r²SCAN predicts that YGaO3 (C2/c) has a constant-volume heat capacity at 50 K of 15.0 J/(mol K), a constant-volume heat capacity at 100 K of 40.5 J/(mol K), a constant-volume heat capacity at 200 K of 77.0 J/(mol K), a constant-volume heat capacity at 298 K of 96.0 J/(mol K), a constant-volume heat capacity at 600 K of 116.0 J/(mol K) and a constant-volume heat capacity at 1000 K of 121.5 J/(mol K).
r²SCAN gives Gd4TiO4Te4 (C2/m) an E above hull of 0.0 meV atom⁻¹, a cohesive energy Ec of 5.82 eV/atom, a density of states at the Fermi level of 0.07 per eV per atom, an unenhanced Sommerfeld coefficient γ of 2.3 mJ/(mol K²), a density of 7.26 g/cm^3 and a formation enthalpy with spin-orbit coupling of -2.650 eV/atom.
r²SCAN gives Y2MgRh5Si2 (P4/mbm) an E above hull of 2 meV atom⁻¹, a cohesive energy Ec of 5.63 eV/atom, a density of states at the Fermi level of 0.23 per eV per atom, an unenhanced Sommerfeld coefficient γ of 5.3 mJ/(mol K²) and a density of 7.79 g/cm^3.
PBEsol+DMFT predicts that the WRuB4 (11-20) surface (P-6m2) (8.7 Å film) has a Sommerfeld coefficient of 6.084 mJ/(mol K²).
r²SCAN gives NbAu2 (P6/mmm) an E above hull of 0.0 meV atom⁻¹, a cohesive energy Ec of 4.59 eV/atom, a density of states at the Fermi level of 0.27 per eV per atom, an unenhanced Sommerfeld coefficient γ of 1.95 mJ/(mol K²), a density of 15.66 g/cm^3 and a formation enthalpy with spin-orbit coupling of -0.212 eV/atom.
r²SCAN predicts that CuZn2F6 (P21/c) has a vibrational entropy S_vib at T = 50 K of 17.1 J/(mol K), a vibrational entropy S_vib at T = 100 K of 62.1 J/(mol K), a vibrational entropy S_vib at T = 200 K of 153.9 J/(mol K), a vibrational entropy S_vib at T = 298 K of 226.8 J/(mol K), a vibrational entropy S_vib at T = 600 K of 370.8 J/(mol K) and a vibrational entropy S_vib at T = 1000 K of 483.3 J/(mol K).
PBEsol+DMFT predicts that NiPtAu8 (P4/m) has a Sommerfeld coefficient of 19.32 mJ/(mol K²).
r²SCAN predicts that Cu8O7 (Cm) has an E above hull of 76 meV atom⁻¹, a cohesive energy Ec of 4.05 eV/atom, a density of states at the Fermi level of 0.14 per eV per atom, an unenhanced Sommerfeld coefficient γ of 5.0 mJ/(mol K²) and a density of 6.16 g/cm^3.